DFT results

[r2SCAN] PdSrBaO4 (I4mm): energy above the convex hull = 63 meV per atom, cohesive energy per atom = 4.75 eV atom⁻¹, total DOS at the Fermi energy = 0.26 per eV per atom, Sommerfeld constant without mass enhancement = 4.34 mJ/(mol K²), calculated density = 6.39 g/cm³
[r2SCAN+U+rVV10] Co2PbCsBr8 (R-3): energy above the convex hull = 85 meV per atom, total DOS at the Fermi energy = 0.59 per eV per atom, Sommerfeld constant without mass enhancement = 16.6 mJ/(mol K²), calculated density = 4.70 g/cm³, formation enthalpy with spin-orbit coupling = -0.866 eV atom⁻¹